tetragonal CdGeN$_{2}$ (space group I$\bar{4}$2d), at a temperature of 300 K by r²SCAN => frequency at 50% cumulative lattice thermal conductivity 53 cm⁻¹, frequency at 90% cumulative lattice thermal conductivity 113 cm⁻¹
FePt2O6 (space group P-31m), at 600 K by r²SCAN => frequency at 50% cumulative lattice thermal conductivity 93 cm⁻¹, frequency at 90% cumulative lattice thermal conductivity 313 cm⁻¹
BaSrMgBi2 (space group Cmc21), at 600 K by r2SCAN+rVV10 => frequency at 50% cumulative lattice thermal conductivity 31 cm⁻¹, frequency at 90% cumulative lattice thermal conductivity 75 cm⁻¹
double perovskite Ca$_{2}$CoTeO$_{6}$, at a temperature of 600 K by r2SCAN+U => frequency at 50% cumulative lattice thermal conductivity 79 cm⁻¹, frequency at 90% cumulative lattice thermal conductivity 216 cm⁻¹
orthorhombic MnSnSb$_{2}$O$_{8}$ (space group Cmmm), at a temperature of 300 K by r2SCAN+U => frequency at 50% cumulative lattice thermal conductivity 85 cm⁻¹, frequency at 90% cumulative lattice thermal conductivity 203 cm⁻¹
Cd2TeS (space group I-42d), at 300 K by r2SCAN+rVV10 => frequency at 50% cumulative lattice thermal conductivity 24 cm⁻¹, frequency at 90% cumulative lattice thermal conductivity 67 cm⁻¹
cotunnite-type SrH$_{2}$, at a temperature of 300 K by r²SCAN => frequency at 50% cumulative lattice thermal conductivity 81 cm⁻¹, frequency at 90% cumulative lattice thermal conductivity 134 cm⁻¹
black sodalite (Na$_{4}$Al$_{3}$Si$_{3}$O$_{12}$), at a temperature of 600 K by r²SCAN => frequency at 50% cumulative lattice thermal conductivity 44 cm⁻¹, frequency at 90% cumulative lattice thermal conductivity 252 cm⁻¹
rhombohedral CoSiF$_{6}$ (space group R$\bar{3}$), at a temperature of 600 K by r2SCAN+U => frequency at 50% cumulative lattice thermal conductivity 64 cm⁻¹, frequency at 90% cumulative lattice thermal conductivity 280 cm⁻¹
monoclinic Na$_{2}$GeS$_{3}$ (space group P2$_{1}$/c), at a temperature of 300 K by r²SCAN => frequency at 50% cumulative lattice thermal conductivity 32 cm⁻¹, frequency at 90% cumulative lattice thermal conductivity 132 cm⁻¹
orthorhombic La$_{5}$B$_{4}$N$_{9}$ (space group Pbcm), at a temperature of 300 K by r²SCAN => frequency at 50% cumulative lattice thermal conductivity 51 cm⁻¹, frequency at 90% cumulative lattice thermal conductivity 145 cm⁻¹
Cu3PS4 (space group Pmn21), at 300 K by r²SCAN => frequency at 50% cumulative lattice thermal conductivity 40 cm⁻¹, frequency at 90% cumulative lattice thermal conductivity 63 cm⁻¹
tetragonal BaSrTi$_{2}$N$_{4}$ (space group P4mm), at a temperature of 300 K by r²SCAN => frequency at 50% cumulative lattice thermal conductivity 72 cm⁻¹, frequency at 90% cumulative lattice thermal conductivity 449 cm⁻¹
monoclinic Y$_{4}$N$_{2}$Te$_{2}$S (space group C2/m), at a temperature of 300 K by r²SCAN => frequency at 50% cumulative lattice thermal conductivity 56 cm⁻¹, frequency at 90% cumulative lattice thermal conductivity 151 cm⁻¹
anatase HfO2 (space group I41/amd), at 300 K by r²SCAN => frequency at 50% cumulative lattice thermal conductivity 75 cm⁻¹, frequency at 90% cumulative lattice thermal conductivity 232 cm⁻¹
monoclinic SrSc$_{2}$Si$_{3}$O$_{10}$ (space group P2$_{1}$/m), at a temperature of 600 K by r²SCAN => frequency at 50% cumulative lattice thermal conductivity 72 cm⁻¹, frequency at 90% cumulative lattice thermal conductivity 318 cm⁻¹
wurtzite-stannite Cu$_{2}$MnSiS$_{4}$, at a temperature of 600 K by r²SCAN => frequency at 50% cumulative lattice thermal conductivity 38 cm⁻¹, frequency at 90% cumulative lattice thermal conductivity 63 cm⁻¹
monoclinic CuGe$_{2}$P$_{3}$ (space group Cc), at a temperature of 600 K by r²SCAN => frequency at 50% cumulative lattice thermal conductivity 64 cm⁻¹, frequency at 90% cumulative lattice thermal conductivity 106 cm⁻¹
tetragonal TaPd (space group P4/nmm), at a temperature of 300 K by r²SCAN => frequency at 50% cumulative lattice thermal conductivity 100 cm⁻¹, frequency at 90% cumulative lattice thermal conductivity 154 cm⁻¹
rhombohedral Zr$_{2}$FeNiSb$_{2}$ (space group R3m), at a temperature of 300 K by r²SCAN => frequency at 50% cumulative lattice thermal conductivity 93 cm⁻¹, frequency at 90% cumulative lattice thermal conductivity 157 cm⁻¹
monoclinic NaEr(PO$_{4}$)F (space group C2/m), at a temperature of 300 K by r²SCAN => frequency at 50% cumulative lattice thermal conductivity 58 cm⁻¹, frequency at 90% cumulative lattice thermal conductivity 218 cm⁻¹
trigonal YCuTe$_{2}$ (space group P3m1), at a temperature of 300 K by r2SCAN+rVV10 => frequency at 50% cumulative lattice thermal conductivity 37 cm⁻¹, frequency at 90% cumulative lattice thermal conductivity 73 cm⁻¹
tetragonal TiVN$_{2}$ (space group P4/mmm), at a temperature of 600 K by r²SCAN => frequency at 50% cumulative lattice thermal conductivity 130 cm⁻¹, frequency at 90% cumulative lattice thermal conductivity 245 cm⁻¹
Sc5Ge4 (space group Pnma), at 300 K by r²SCAN => frequency at 50% cumulative lattice thermal conductivity 61 cm⁻¹, frequency at 90% cumulative lattice thermal conductivity 138 cm⁻¹